monoclinic CsNa2I3 in No. 12 by GGA-PBEsol -> unit cell volume 471.4 Å³, number of atoms in the cell 12, volume per atom 39.29 Å³
monoclinic Y2BrCl5 in No. 11 by r2SCAN+rVV10 -> cell volume 388.8 Å³, number of atoms in the cell 16
rhombohedral Sr2PaP2 in No. 166 by GGA-PBE -> unit-cell volume (hexagonal axes) 468.0 Å³, number of formula units Z 3
HfPdAuAl in F-43m by SCAN -> volume of the conventional unit cell (Z = 4) 266.9 Å³, volume per atom 16.68 Å³
hexagonal LiAlSi2O3N2 in No. 194 by r²SCAN -> unit cell volume 171.2 Å³, number of atoms in the cell 18
NbAu2Zn in Fm-3m by GGA-PBEsol -> unit cell volume 263.8 Å³, number of atoms in the cell 16, volume per atom 16.49 Å³
rhombohedral Mg2AsI in No. 166 by r2SCAN+rVV10 -> unit cell volume (hexagonal axes) 296.5 Å³, number of formula units Z 3
trigonal La3Ag2In in No. 164 by r²SCAN -> unit cell volume 348.2 Å³, number of formula units Z 2
cubic MgScIrSi in No. 216 by GGA-PBEsol -> cell volume V (Z = 4) 242.6 Å³
YPaO4 in C2/m by HSEsol -> volume of the conventional unit cell (Z = 12) 900.7 Å³
trigonal VNb3C2P2 in No. 156 by GGA-PBEsol -> unit-cell volume 101.6 Å³, number of formula units Z 1
C6H8I4Hg2N2 in P-1 by rVV10 -> cell volume V (22 atoms) 386.3 Å³
tetragonal CaAl2ZrO6 in No. 123 by AM05 -> unit cell volume 98.00 Å³, number of atoms in the cell 10
RbCaH3 in Pm-3m by optB88-vdW -> unit cell volume 90.88 Å³, number of atoms in the cell 5
triclinic Cu4Si2SeS5 in No. 1 by r²SCAN -> unit cell volume (12 atoms) 215.8 Å³, volume per atom 17.98 Å³
orthorhombic sodium sulfide in No. 62 by GGA-PBEsol -> cell volume V (12 atoms) 252.1 Å³
hexagonal Fe2SnSi in No. 187 by GGA-PBEsol -> volume of the unit cell 174.4 Å³, number of atoms in the cell 12
CsBiF6 in R-3 by PET-OMAD-S (machine-learned potential) -> volume of the conventional unit cell (hexagonal axes, 24 atoms) 469.0 Å³
FeSi-type rhodium silicide by DFT-LDA -> cell volume V (8 atoms) 100.2 Å³
BaSrSn2O4 in Pmm2 by GGA-PBEsol -> volume of the unit cell 175.2 Å³, number of atoms in the cell 8
TiW2 in Cmme by LAK -> volume of the unit cell (Z = 4) 198.8 Å³
LaBiTe in P4/nmm by rVV10 -> conventional cell volume 202.4 Å³, number of formula units Z 2
tetragonal TiSnPt10P2 in No. 139 by PET-MAD-S 1.6 (machine-learned potential) -> conventional cell volume (Z = 2) 435.2 Å³
monoclinic La4O4Se3 in No. 12 by r2SCAN+D4 -> cell volume (22 atoms) 459.1 Å³, volume per atom 20.87 Å³
cubic LiVOsGe in No. 216 by GGA-PBEsol -> volume of the conventional unit cell (Z = 4) 206.5 Å³
cubic Ta3Pd in No. 223 by DFT-LDA -> unit cell volume 132.1 Å³, number of formula units Z 2
LaBSe3 in Pna21 by r²SCAN -> unit-cell volume 486.6 Å³, number of atoms in the cell 20
hexagonal Co2PBr in No. 187 by GGA-PBEsol -> unit cell volume 54.99 Å³, number of atoms in the cell 4, volume per atom 13.75 Å³
FeRhCu4 in Amm2 by HISS -> unit cell volume (Z = 2) 152.6 Å³
α-GeSe in Pnma by HSEsol -> unit cell volume 179.8 Å³, number of atoms in the cell 8
orthorhombic BaSrCa5Bi2SiO6 in No. 63 by r²SCAN -> cell volume V (Z = 4) 1354 Å³, volume per atom 21.16 Å³
tetragonal Zn5S2Se3 in No. 119 by GGA-PBE -> unit cell volume 442.0 Å³, number of formula units Z 2